ordered AgIn₀.₅Al₀.₅O₂ [No. 164] / AMSET without the carriers' screening of phonons (r²SCAN's bands fitted to HSE06's, with spin-orbit coupling) / relative contribution of polar optical phonons to electron scattering in the pure crystal at 900 K 93 % / AMSET peak σS² along the most favourable axis divided by σS² along the least favourable axis at equal n-type doping and 900 K 1.2 / AMSET power factor at 900 K and optimal electron doping along the most favourable axis 3.8 μW/(cm K²) / AMSET n-type conductivity at 900 K for n = 10¹⁹ cm⁻³ 22 S/cm / μe (n = 10¹⁹ cm⁻³, 900 K, AMSET) 14 cm² V⁻¹ s⁻¹